Fe3Co4Ge (P4/mmm), (101) slab, outermost layer a half layer of FeGe, subsurface 2 Co by DFT (r2SCAN) => mean in-plane tensile surface stress 2.4 N/m
YZnGa (P-6m2) by DFT (r2SCAN) => imaginary dielectric function ε_2 (interband only) at 0.5 eV 37, imaginary dielectric function ε_2 (interband only) at 0.75 eV 16, imaginary dielectric function ε_2 (interband only) at 1 eV 11, imaginary dielectric function ε_2 (interband only) at 1.25 eV 15, imaginary dielectric function ε_2 (interband only) at 1.5 eV 28, imaginary dielectric function ε_2 (interband only) at 2 eV 11
amorphous Zn61Ga26W13 oxide by r²SCAN+rVV10 (remark: a learned potential made the glass) => mass density (ρ) 5.81 g/cm³
Li2AgGe (R-3m), (10-11) slab, outermost layer a half layer of Li, subsurface Li, Ag and Ge by DFT (r2SCAN) => WF 3.49 eV
BaRhCl6 (R-3m) by DFT (r2SCAN) => lowest zone-centre optic mode frequency (negative when imaginary) -39.47 cm⁻¹
La2Pd6BAs (R-3m) by DFT (r2SCAN) => second-order elastic constant C11 182 GPa, second-order elastic constant C12 92.4 GPa, second-order elastic constant C13 101 GPa, second-order elastic constant C33 155 GPa, second-order elastic constant C44 44.0 GPa, second-order elastic constant C14 -13.8 GPa
Ba2SnPb3Te6 (Cm) by DFT-PBEsol => electron effective mass 0.17 m0
K2NaTlO3 (P21/c) by DFT (r2SCAN) => modulus of rigidity (G) 18 GPa, elastic modulus 47 GPa
Ca2Pt4Ga3Sn (P-4m2) by DFT (r2SCAN) => ρλ product along the least favorable axis 36.4 ×10⁻¹⁶ Ω m²
BaCaSnBiO6 (F-43m), at 12 GPa by DFT-PBEsol => DOS near E_F (about ±0.2 eV) 0.102 states/eV per atom
Pd2TeO6 (P42/mnm) by DFT (r2SCAN) => real part of the dielectric function at 633 nm -1.3, dielectric loss factor ε″ at 633 nm wavelength 4.3
Ba3Fe2TiO9 (P-3m1) by r²SCAN+U => μ_0M_s 0.50 T, degree of spin polarisation at the Fermi energy 5 %